Computed values

We ran DFT-PBE on MnCoAlSi in F-43m and found that its cell volume (16 atoms) is 179.3 Å³.